DFT results

compound  symmetry  functional  result
Y₂MgRu₂  Immm  r2SCAN meta-GGA  elastic constant C11 134 GPa; elastic constant C12 74.2 GPa; elastic constant C13 64.1 GPa; elastic constant C22 155 GPa; elastic constant C23 59.9 GPa; elastic constant C33 121 GPa
Ru5Al4Si  P4/mmm  r2SCAN meta-GGA  elastic constant C11 388 GPa; elastic constant C12 162 GPa; elastic constant C13 156 GPa; elastic constant C33 377 GPa; elastic constant C44 129 GPa; elastic constant C66 132 GPa